DFT results

Crystal; Symmetry; Theory; Result
monoclinic Mg2GaAl2InO8; Cm; DFT-HSE06; volume of the unit cell (28 atoms) 290.8 Å³
YScInAl; P4mm; DFT-PBEsol; "unit cell volume 88.35 Å³; number of atoms in the cell 4; volume per atom 22.09 Å³"
trigonal Sc2C; P-3m1; DFT-PBEsol; cell volume (3 atoms) 52.77 Å³
WVSi2; P-6m2; DFT-r2SCAN; "volume of the unit cell 56.07 Å³; number of formula units Z 1; volume per atom 14.02 Å³"